Computed values

We ran r2SCAN with HSE06 band edges on a copper vacancy (VCu) in Cu₂ZnSiSe₄ (copper zinc silicon selenide) (Pmn2₁) and found that its trap level E_t − E_v (0/−) is 0.07 eV and its trap depth E_c − E_t (0/−) is 1.60 eV. We ran DFT-HSE06 on ordered Sn₀.₅Ge₀.₅O₂ (I4̄m2) ((001) in-plane biaxial strain of +2%, no out-of-plane cell relaxation) and found that its calculated direct band gap is 3.394 eV.